DFT results

| formula | space group | case | theory | remark | result |
|---|---|---|---|---|---|
| anti-K2NiF4-type Ca4Bi2O | - | electron transport | r²SCAN with spin–orbit coupling | The undoped crystal's own electrons and holes change the coefficient by 10 μV/K or more up to 10¹⁸ per cm³ at 900 K, and the second set's often at heavier doping and lower temperature too. Those values hang on the gap, and on giving electrons and holes the same relaxation time. r2SCAN usually makes a gap too narrow. HSE06 gives these bands a gap of 0.87 eV | thermoelectric power at 900 K and a carrier density of 1e+18 cm⁻³ -320 μV/K; thermoelectric power at 900 K and a carrier density of 1e+19 cm⁻³ -316 μV/K; thermoelectric power at 900 K and a carrier density of 1e+20 cm⁻³ -157 μV/K |
| AgCdInSe3 | Cm | electron transport | HSE06 with spin–orbit coupling | - | thermoelectric power at 900 K and a carrier density of 1e+18 cm⁻³ -327 μV/K; thermoelectric power at 900 K and a carrier density of 1e+19 cm⁻³ -173 μV/K |
| Hg3Se2S | Cc | holes | r²SCAN with spin–orbit coupling | The undoped crystal's own electrons and holes change the coefficient by 10 μV/K or more up to 10¹⁹ per cm³ at 300 K, up to 10²⁰ at 600 K and up to 10²⁰ at 900 K, and the second set's often at heavier doping and lower temperature too. Those values, of which some even have their sign reversed, hang on the gap, and on giving electrons and holes the same relaxation time. r2SCAN can close a real gap. HSE06 gives these bands no gap | thermoelectric power at 900 K and a carrier density of 1e+18 cm⁻³ -32 μV/K; thermoelectric power at 900 K and a carrier density of 1e+19 cm⁻³ -7 μV/K; thermoelectric power at 900 K and a carrier density of 1e+20 cm⁻³ 171 μV/K; thermoelectric power at 900 K and a carrier density of 1e+21 cm⁻³ 123 μV/K |
| chalcopyrite ZnSnN2 | I-42d | electrons | r²SCAN with spin–orbit coupling | The undoped crystal's own electrons and holes change the coefficient by 10 μV/K or more up to 10¹⁸ per cm³ at 600 K and up to 10¹⁸ at 900 K, and the second set's often at heavier doping and lower temperature too. Those values hang on the gap, and on giving electrons and holes the same relaxation time. r2SCAN usually makes a gap too narrow. HSE06 gives these bands a gap of 1.18 eV | thermoelectric power at 900 K and a carrier density of 1e+18 cm⁻³ -152 μV/K; thermoelectric power at 900 K and a carrier density of 1e+19 cm⁻³ -137 μV/K |
| Li5SbO5 | C2/m | electron transport | HSE06 with spin–orbit coupling | - | thermoelectric power at 900 K and a carrier density of 1e+18 cm⁻³ -561 μV/K; thermoelectric power at 900 K and a carrier density of 1e+19 cm⁻³ -364 μV/K; thermoelectric power at 900 K and a carrier density of 1e+20 cm⁻³ -178 μV/K |
| Na3PaF8 | I4/mmm | holes | r²SCAN with spin–orbit coupling | - | thermoelectric power at 900 K and a carrier density of 1e+18 cm⁻³ 874 μV/K; thermoelectric power at 900 K and a carrier density of 1e+19 cm⁻³ 675 μV/K; thermoelectric power at 900 K and a carrier density of 1e+20 cm⁻³ 477 μV/K; thermoelectric power at 900 K and a carrier density of 1e+21 cm⁻³ 282 μV/K |
| AsTeSe3 | P2_1/m | electron transport | r²SCAN with spin–orbit coupling | The undoped crystal's own electrons and holes change the coefficient by 10 μV/K or more up to 10²¹ per cm³ at 300 K, up to 10²¹ at 600 K and up to 10²¹ at 900 K, and the second set's often at heavier doping and lower temperature too. Those values, of which some even have their sign reversed, hang on the overlap, and on giving electrons and holes the same relaxation time. r2SCAN can close a real gap. HSE06 gives these bands no gap | thermoelectric power at 900 K and a carrier density of 1e+18 cm⁻³ 2 μV/K; thermoelectric power at 900 K and a carrier density of 1e+19 cm⁻³ 2 μV/K; thermoelectric power at 900 K and a carrier density of 1e+20 cm⁻³ 2 μV/K; thermoelectric power at 900 K and a carrier density of 1e+21 cm⁻³ 4 μV/K |
| PbMgF6 | R-3 | holes | HSE06 with spin–orbit coupling | The holes are so heavy that they may hop rather than move in bands, which the calculation assumes | thermoelectric power at 900 K and a carrier density of 1e+18 cm⁻³ 937 μV/K; thermoelectric power at 900 K and a carrier density of 1e+19 cm⁻³ 738 μV/K; thermoelectric power at 900 K and a carrier density of 1e+20 cm⁻³ 540 μV/K; thermoelectric power at 900 K and a carrier density of 1e+21 cm⁻³ 342 μV/K |
| La3BiO4Se3 | Amm2 | electrons | r²SCAN with spin–orbit coupling | - | thermoelectric power at 900 K and a carrier density of 1e+18 cm⁻³ -778 μV/K; thermoelectric power at 900 K and a carrier density of 1e+19 cm⁻³ -582 μV/K; thermoelectric power at 900 K and a carrier density of 1e+20 cm⁻³ -385 μV/K; thermoelectric power at 900 K and a carrier density of 1e+21 cm⁻³ -197 μV/K |
| Ca3SeO6 | R-3 | electrons | r²SCAN with spin–orbit coupling | - | thermoelectric power at 900 K and a carrier density of 1e+18 cm⁻³ -619 μV/K; thermoelectric power at 900 K and a carrier density of 1e+19 cm⁻³ -421 μV/K; thermoelectric power at 900 K and a carrier density of 1e+20 cm⁻³ -232 μV/K; thermoelectric power at 900 K and a carrier density of 1e+21 cm⁻³ -84 μV/K |
| MgSb2Se4 | C2/m | electron transport | HSE06 with spin–orbit coupling | - | thermoelectric power at 900 K and a carrier density of 1e+18 cm⁻³ -525 μV/K; thermoelectric power at 900 K and a carrier density of 1e+19 cm⁻³ -332 μV/K; thermoelectric power at 900 K and a carrier density of 1e+20 cm⁻³ -169 μV/K |
| NaEr(PO4)F | C2/m | holes | HSE06 | The holes are so heavy that they may hop rather than move in bands, which the calculation assumes | thermoelectric power at 900 K and a carrier density of 1e+18 cm⁻³ 893 μV/K; thermoelectric power at 900 K and a carrier density of 1e+19 cm⁻³ 695 μV/K; thermoelectric power at 900 K and a carrier density of 1e+20 cm⁻³ 497 μV/K; thermoelectric power at 900 K and a carrier density of 1e+21 cm⁻³ 298 μV/K |
| YAlSi | Cmcm | electrons | r²SCAN with spin–orbit coupling | The undoped crystal's own electrons and holes change the coefficient by 10 μV/K or more up to 10²¹ per cm³ at 300 K, up to 10²¹ at 600 K and up to 10²¹ at 900 K, and the second set's often at heavier doping and lower temperature too. Those values, of which some even have their sign reversed, hang on the overlap, and on giving electrons and holes the same relaxation time. r2SCAN can close a real gap | thermoelectric power at 900 K and a carrier density of 1e+18 cm⁻³ 9 μV/K; thermoelectric power at 900 K and a carrier density of 1e+19 cm⁻³ 9 μV/K; thermoelectric power at 900 K and a carrier density of 1e+20 cm⁻³ 9 μV/K; thermoelectric power at 900 K and a carrier density of 1e+21 cm⁻³ 10 μV/K |
| CdPtF6 | R-3 | holes | HSE06 with spin–orbit coupling | The holes are so heavy that they may hop rather than move in bands, which the calculation assumes | thermoelectric power at 900 K and a carrier density of 1e+18 cm⁻³ 845 μV/K; thermoelectric power at 900 K and a carrier density of 1e+19 cm⁻³ 647 μV/K; thermoelectric power at 900 K and a carrier density of 1e+20 cm⁻³ 448 μV/K; thermoelectric power at 900 K and a carrier density of 1e+21 cm⁻³ 246 μV/K |
| Cu2InGaTe4 | I-42m | electrons | HSE06 with spin–orbit coupling | - | thermoelectric power at 900 K and a carrier density of 1e+18 cm⁻³ -345 μV/K; thermoelectric power at 900 K and a carrier density of 1e+19 cm⁻³ -306 μV/K; thermoelectric power at 900 K and a carrier density of 1e+20 cm⁻³ -139 μV/K |
| Sr4ZrN4 | P-1 | holes | r²SCAN with spin–orbit coupling | The undoped crystal's own electrons and holes change the coefficient by 10 μV/K or more up to 10¹⁸ per cm³ at 900 K, and the second set's often at heavier doping and lower temperature too. Those values hang on the gap, and on giving electrons and holes the same relaxation time. r2SCAN usually makes a gap too narrow. HSE06 gives these bands a gap of 1.76 eV | thermoelectric power at 900 K and a carrier density of 1e+18 cm⁻³ 708 μV/K; thermoelectric power at 900 K and a carrier density of 1e+19 cm⁻³ 571 μV/K; thermoelectric power at 900 K and a carrier density of 1e+20 cm⁻³ 374 μV/K; thermoelectric power at 900 K and a carrier density of 1e+21 cm⁻³ 181 μV/K |
| NaCl-type holmium arsenide | - | electron transport | HSE06 | - | thermoelectric power at 900 K and a carrier density of 1e+18 cm⁻³ -14 μV/K; thermoelectric power at 900 K and a carrier density of 1e+19 cm⁻³ -14 μV/K; thermoelectric power at 900 K and a carrier density of 1e+20 cm⁻³ -18 μV/K; thermoelectric power at 900 K and a carrier density of 1e+21 cm⁻³ -36 μV/K |
| orthorhombic barium metaniobate | C222_1 | holes | r²SCAN with spin–orbit coupling | The holes are so heavy that they may hop rather than move in bands, which the calculation assumes | thermoelectric power at 900 K and a carrier density of 1e+18 cm⁻³ 823 μV/K; thermoelectric power at 900 K and a carrier density of 1e+19 cm⁻³ 624 μV/K; thermoelectric power at 900 K and a carrier density of 1e+20 cm⁻³ 426 μV/K; thermoelectric power at 900 K and a carrier density of 1e+21 cm⁻³ 229 μV/K |
| Sr2Zn2O2TeS | P3m1 | holes | HSE06 with spin–orbit coupling | - | thermoelectric power at 900 K and a carrier density of 1e+18 cm⁻³ 519 μV/K; thermoelectric power at 900 K and a carrier density of 1e+19 cm⁻³ 321 μV/K; thermoelectric power at 900 K and a carrier density of 1e+20 cm⁻³ 132 μV/K |
| Hf2FePdSb2 | I-42d | electron transport | HSE06 with spin–orbit coupling | - | thermoelectric power at 900 K and a carrier density of 1e+18 cm⁻³ -660 μV/K; thermoelectric power at 900 K and a carrier density of 1e+19 cm⁻³ -500 μV/K; thermoelectric power at 900 K and a carrier density of 1e+20 cm⁻³ -307 μV/K; thermoelectric power at 900 K and a carrier density of 1e+21 cm⁻³ -148 μV/K |
| Sr2BiAlS5 | Cmc21 | holes | HSE06 with spin–orbit coupling | - | thermoelectric power at 900 K and a carrier density of 1e+18 cm⁻³ 721 μV/K; thermoelectric power at 900 K and a carrier density of 1e+19 cm⁻³ 523 μV/K; thermoelectric power at 900 K and a carrier density of 1e+20 cm⁻³ 325 μV/K; thermoelectric power at 900 K and a carrier density of 1e+21 cm⁻³ 134 μV/K |
| In8As7P | F-43m | holes | r²SCAN with spin–orbit coupling | The undoped crystal's own electrons and holes change the coefficient by 10 μV/K or more up to 10¹⁸ per cm³ at 300 K, up to 10¹⁹ at 600 K and up to 10¹⁹ at 900 K, and the second set's often at heavier doping and lower temperature too. Those values, of which some even have their sign reversed, hang on the gap, and on giving electrons and holes the same relaxation time. r2SCAN usually makes a gap too narrow. HSE06 gives these bands a gap of 0.47 eV | thermoelectric power at 900 K and a carrier density of 1e+18 cm⁻³ -76 μV/K; thermoelectric power at 900 K and a carrier density of 1e+19 cm⁻³ 158 μV/K; thermoelectric power at 900 K and a carrier density of 1e+20 cm⁻³ 245 μV/K; thermoelectric power at 900 K and a carrier density of 1e+21 cm⁻³ 103 μV/K |
| BaTeF6 | Fdd2 | electrons | HSE06 with spin–orbit coupling | - | thermoelectric power at 900 K and a carrier density of 1e+18 cm⁻³ -748 μV/K; thermoelectric power at 900 K and a carrier density of 1e+19 cm⁻³ -549 μV/K; thermoelectric power at 900 K and a carrier density of 1e+20 cm⁻³ -351 μV/K; thermoelectric power at 900 K and a carrier density of 1e+21 cm⁻³ -151 μV/K |
| AsOF | Cc | electron transport | r²SCAN with spin–orbit coupling | - | thermoelectric power at 900 K and a carrier density of 1e+18 cm⁻³ -753 μV/K; thermoelectric power at 900 K and a carrier density of 1e+19 cm⁻³ -555 μV/K; thermoelectric power at 900 K and a carrier density of 1e+20 cm⁻³ -359 μV/K; thermoelectric power at 900 K and a carrier density of 1e+21 cm⁻³ -177 μV/K |
| SrIr2Ge2 | I4/mmm | holes | HSE06 with spin–orbit coupling | - | thermoelectric power at 900 K and a carrier density of 1e+18 cm⁻³ -2 μV/K; thermoelectric power at 900 K and a carrier density of 1e+19 cm⁻³ -2 μV/K; thermoelectric power at 900 K and a carrier density of 1e+20 cm⁻³ -2 μV/K; thermoelectric power at 900 K and a carrier density of 1e+21 cm⁻³ -2 μV/K |
| half-Heusler DyAuPb | - | holes | r²SCAN with spin–orbit coupling | The undoped crystal's own electrons and holes change the coefficient by 10 μV/K or more up to 10²⁰ per cm³ at 300 K, up to 10²⁰ at 600 K and up to 10²⁰ at 900 K, and the second set's often at heavier doping and lower temperature too. Those values, of which some even have their sign reversed, hang on the overlap, and on giving electrons and holes the same relaxation time. r2SCAN can close a real gap. In the DFT code and without spin-orbit coupling, HSE06 gives these bands no gap | thermoelectric power at 900 K and a carrier density of 1e+18 cm⁻³ -59 μV/K; thermoelectric power at 900 K and a carrier density of 1e+19 cm⁻³ -55 μV/K; thermoelectric power at 900 K and a carrier density of 1e+20 cm⁻³ -20 μV/K; thermoelectric power at 900 K and a carrier density of 1e+21 cm⁻³ 65 μV/K |
| ZrNI | R-3m | electrons | r²SCAN with spin–orbit coupling | The undoped crystal's own electrons and holes change the coefficient by 10 μV/K or more up to 10¹⁸ per cm³ at 600 K and up to 10¹⁹ at 900 K, and the second set's often at heavier doping and lower temperature too. Those values hang on the gap, and on giving electrons and holes the same relaxation time. r2SCAN usually makes a gap too narrow. HSE06 gives these bands a gap of 1.07 eV | thermoelectric power at 900 K and a carrier density of 1e+18 cm⁻³ -53 μV/K; thermoelectric power at 900 K and a carrier density of 1e+19 cm⁻³ -367 μV/K; thermoelectric power at 900 K and a carrier density of 1e+20 cm⁻³ -278 μV/K; thermoelectric power at 900 K and a carrier density of 1e+21 cm⁻³ -88 μV/K |
| Na2S·5H2O | Cmcm | holes | r²SCAN with spin–orbit coupling | The holes are so heavy that they may hop rather than move in bands, which the calculation assumes | thermoelectric power at 900 K and a carrier density of 1e+18 cm⁻³ 850 μV/K; thermoelectric power at 900 K and a carrier density of 1e+19 cm⁻³ 651 μV/K; thermoelectric power at 900 K and a carrier density of 1e+20 cm⁻³ 452 μV/K; thermoelectric power at 900 K and a carrier density of 1e+21 cm⁻³ 253 μV/K |
| Cu2SiS3 | Imm2 | holes | HSE06 with spin–orbit coupling | - | thermoelectric power at 900 K and a carrier density of 1e+18 cm⁻³ 604 μV/K; thermoelectric power at 900 K and a carrier density of 1e+19 cm⁻³ 483 μV/K; thermoelectric power at 900 K and a carrier density of 1e+20 cm⁻³ 286 μV/K; thermoelectric power at 900 K and a carrier density of 1e+21 cm⁻³ 100 μV/K |
| Ca5Ge3O11 | P-1 | holes | r²SCAN with spin–orbit coupling | The holes are so heavy that they may hop rather than move in bands, which the calculation assumes | thermoelectric power at 900 K and a carrier density of 1e+18 cm⁻³ 800 μV/K; thermoelectric power at 900 K and a carrier density of 1e+19 cm⁻³ 602 μV/K; thermoelectric power at 900 K and a carrier density of 1e+20 cm⁻³ 404 μV/K; thermoelectric power at 900 K and a carrier density of 1e+21 cm⁻³ 208 μV/K |
| Sn2Sb2Te5 | P-3m1 | electrons | r²SCAN with spin–orbit coupling | The undoped crystal's own electrons and holes change the coefficient by 10 μV/K or more up to 10¹⁸ per cm³ at 300 K, up to 10¹⁹ at 600 K and up to 10²⁰ at 900 K, and the second set's often at heavier doping and lower temperature too. Those values, of which some even have their sign reversed, hang on the gap, and on giving electrons and holes the same relaxation time. r2SCAN usually makes a gap too narrow. HSE06 gives these bands a gap of 0.15 eV | thermoelectric power at 900 K and a carrier density of 1e+18 cm⁻³ 126 μV/K |
| tilasite (CaMg(AsO4)F) | - | electron transport | r²SCAN with spin–orbit coupling | - | thermoelectric power at 900 K and a carrier density of 1e+18 cm⁻³ -547 μV/K; thermoelectric power at 900 K and a carrier density of 1e+19 cm⁻³ -350 μV/K; thermoelectric power at 900 K and a carrier density of 1e+20 cm⁻³ -167 μV/K |